DFT results

compound & symmetry & system & theory & remark & result \\
\hline
KNp$_{2}$Se$_{6}$ & No. 71 & - & DFT-LDA & - & electronic density of states near the Fermi level (within about 0.2 eV) 1.900 states/eV per atom; spin polarization P close to the Fermi level 94.97 %; max. atomic spin moment m$_{s}$ 3.065 μB \\
CaRuCuSi$_{2}$ & No. 119 & - & HSE03 & - & electronic density of states near the Fermi level (within about 0.2 eV) 0.467 states/eV per atom \\
PtB (platinum monoboride) & No. 139 & +1.8% shear, axes [110] and [001] & r²SCAN & - & electronic density of states near the Fermi level (within about 0.2 eV) 0.092 states/eV per atom; elastic strain energy 0.837 meV per atom; shear stress 1.086 GPa \\
PdAuSb2 & P-3m1 & (10-10) surface, 3.7 Å film & WC & - & electronic density of states near the Fermi level (within about 0.2 eV) 0.251 states/eV per atom \\
Pb4GeSn3 & Cmm2 & +1.2% uniaxial strain along [001] & r²SCAN+SOC & - & electronic density of states near the Fermi level (within about 0.2 eV) 0.145 states/eV per atom; elastic strain energy 0.483 meV per atom; uniaxial stress (tension positive) 0.362 GPa \\
In$_{5}$N$_{2}$As$_{3}$ & No. 160 & at 3 gigapascals & r²SCAN+SOC & - & electronic density of states near the Fermi level (within about 0.2 eV) 0.084 states/eV per atom \\
TiTa$_{4}$Mo & No. 216 & - & vdW-DF2 & - & electronic density of states near the Fermi level (within about 0.2 eV) 1.511 states/eV per atom; Hill-averaged shear modulus G$_{H}$ 41.76 GPa; isotropic Young's modulus in the Voigt–Reuss–Hill (VRH) scheme 115.0 GPa; single-crystal elastic constant C11 205.8 GPa; single-crystal elastic constant C12 131.5 GPa; single-crystal elastic constant C44 45.15 GPa \\
AgScGa & No. 194 & - & DFT-LDA & - & electronic density of states near the Fermi level (within about 0.2 eV) 0.666 states/eV per atom \\
V & Im-3m & - & DFT-LDA & - & electronic density of states near the Fermi level (within about 0.2 eV) 1.808 states/eV per atom; average Fermi velocity 3.954 10⁵ m/s \\
HfPt3Si4 & Pm & - & vdW-DF-cx & - & electronic density of states near the Fermi level (within about 0.2 eV) 0.344 states/eV per atom \\
Sc$_{5}$P$_{4}$S & No. 139 & at 9 gigapascals & HSE & - & electronic density of states near the Fermi level (within about 0.2 eV) 0.147 states/eV per atom \\
TiNb2Mo & Fm-3m & - & LDA+SOC & - & electronic density of states near the Fermi level (within about 0.2 eV) 1.510 states/eV per atom \\
Nb (niobium) & No. 70 & - & HSE & - & electronic density of states near the Fermi level (within about 0.2 eV) 0.897 states/eV per atom; average Fermi velocity 6.408 10⁵ m/s \\
Co$_{2}$NbGe$_{2}$ & No. 127 & - & r²SCAN & doubtful & electronic density of states near the Fermi level (within about 0.2 eV) 0.756 states/eV per atom \\
Sr2IrCoSi2 & P-4m2 & - & HSE12s & - & electronic density of states near the Fermi level (within about 0.2 eV) 0.386 states/eV per atom \\
NbRu$_{2}$Al & No. 225 & uniaxial strain ε = +0.5% along [111] & MS1 & - & electronic density of states near the Fermi level (within about 0.2 eV) 0.040 states/eV per atom; elastic strain energy 0.346 meV per atom; uniaxial stress (tension positive) 1.724 GPa \\
B11 TiAu & No. 129 & - & r²SCAN+SOC & - & electronic density of states near the Fermi level (within about 0.2 eV) 0.509 states/eV per atom \\
Sc4Pt3In & R-3m & - & AM05 & - & electronic density of states near the Fermi level (within about 0.2 eV) 0.678 states/eV per atom \\
PtPdIn & No. 12 & - & optB88-vdW & - & electronic density of states near the Fermi level (within about 0.2 eV) 0.323 states/eV per atom \\
ScZrN & No. 187 & - & GGA-PBEsol & - & electronic density of states near the Fermi level (within about 0.2 eV) 0.364 states/eV per atom; Hill-averaged shear modulus G$_{H}$ 68.63 GPa; isotropic Young's modulus in the Voigt–Reuss–Hill (VRH) scheme 174.5 GPa; single-crystal elastic constant C11 293.6 GPa; single-crystal elastic constant C12 82.34 GPa; single-crystal elastic constant C13 45.31 GPa \\
shandite-type Ni$_{3}$In$_{2}$Se$_{2}$ & - & - & HSE & - & electronic density of states near the Fermi level (within about 0.2 eV) 0.246 states/eV per atom \\
Hf3S5Te & P3m1 & +3.6% biaxial strain in the (0001) plane & vdW-DF-cx & - & electronic density of states near the Fermi level (within about 0.2 eV) 0.207 states/eV per atom \\
Ti$_{2}$CSb & No. 194 & - & SCAN & - & electronic density of states near the Fermi level (within about 0.2 eV) 0.640 states/eV per atom \\
A15 trivanadium silicide & No. 223 & uniaxial strain ε = -2% along [110] & GGA-PBEsol & - & electronic density of states near the Fermi level (within about 0.2 eV) 1.413 states/eV per atom; elastic strain energy 0.820 meV per atom; uniaxial stress (tension positive) -2.666 GPa \\
TiMnAu$_{6}$ & No. 12 & - & r²SCAN+rVV10 & - & electronic density of states near the Fermi level (within about 0.2 eV) 0.446 states/eV per atom; spin polarization P close to the Fermi level -0.50 %; max. atomic spin moment m$_{s}$ 4.438 μB \\
Pd3AuSn & - & (001) film, about 9 Å thick (on the ordered crystal's own axes), with In for the outermost Sn & r²SCAN & - & electronic density of states near the Fermi level (within about 0.2 eV) 0.376 states/eV per atom \\
MnCo$_{2}$Zn$_{4}$ & No. 166 & - & r²SCAN & - & electronic density of states near the Fermi level (within about 0.2 eV) 0.409 states/eV per atom; spin polarization P close to the Fermi level -17.44 %; max. atomic spin moment m$_{s}$ 3.583 μB \\
CaCuTe$_{2}$ & No. 123 & same cell size and shape as CaAgTe$_{2}$ & HSE & - & electronic density of states near the Fermi level (within about 0.2 eV) 0.464 states/eV per atom; average Fermi velocity 6.118 10⁵ m/s \\
β-H$_{2}$CoO$_{2}$ & - & - & DFT-LDA & - & electronic density of states near the Fermi level (within about 0.2 eV) 0.898 states/eV per atom; spin polarization P close to the Fermi level -99.98 %; max. atomic spin moment m$_{s}$ 2.502 μB \\
Ti$_{3}$Nb$_{2}$C$_{4}$ & No. 12 & - & vdW-DF-cx & - & electronic density of states near the Fermi level (within about 0.2 eV) 0.362 states/eV per atom \\
AgCu$_{8}$ & No. 162 & uniaxial [1$\bar{1}$00] strain of +1%, laterally clamped & WC & doubtful: the k-mesh, or the interpolation on it, may be too coarse & electronic density of states near the Fermi level (within about 0.2 eV) 0.257 states/eV per atom \\
ordered HgS$_{0.2}$Te$_{0.8}$ & No. 160 & - & HSE & - & electronic density of states near the Fermi level (within about 0.2 eV) 0.039 states/eV per atom \\